Task: estimate the r2SCAN result for tetragonal Nb3Ge2 (space group No. 127).
Answer: Nb 4d partial density of states at the Fermi level per eV per Nb atom 0.90, Ge 4s partial density of states at the Fermi level per eV per Ge atom 0.009 and Ge 4p partial density of states at the Fermi level per eV per Ge atom 0.11

Q: What does BEEF-vdW give for tetragonal LaOsGe3 (space group No. 107)?
A: The volume is 20.6 Å^3/atom.

Q: What does r2SCAN give for trigonal YScTeO6 (space group No. 163)?
A: The maximum phonon wavenumber is 745 1/cm, the highest zone-center longitudinal optical phonon frequency is 745 1/cm, the average phonon wavenumber is 381 1/cm, the Debye temperature from the mean phonon frequency is 732 K, the widest gap in the phonon density of states is 28 1/cm and the zero-point energy is 70.9 meV/atom.

Q: What does r2SCAN give for monoclinic Ca2ZrSi4O12 (space group No. 11)?
A: The rms vibrational amplitude of calcium along a single axis at T = 298 K is 0.093 Å, the rms vibrational amplitude of zirconium along a single axis at T = 298 K is 0.067 Å, the rms vibrational amplitude of silicon along a single axis at T = 298 K is 0.070 Å and the rms vibrational amplitude of oxygen along a single axis at T = 298 K is 0.104 Å.

Task: estimate the r²SCAN+rVV10 result for monoclinic Cd2PdCl8 (space group No. 12).
Answer: calculated smallest direct gap 1.54 eV

Task: estimate the r²SCAN+rVV10 result for Ba2AgAuSb2 (space group P-6m2).
Answer: electronic DOS at the Fermi energy 0.014 per eV per atom

Task: estimate the r2SCAN result for hexagonal Zr6MoBi2 (space group No. 189).
Answer: Bader volume averaged over Zr sites 18.7 Å³, Bader volume averaged over Mo sites 28.2 Å³ and Bader volume averaged over Bi sites 32.7 Å³

Q: What does PBEsol give for Ta5VPdAu (space group Pmm2) (3 + 3 superlattice)?
A: The E_form is -0.11 eV/atom.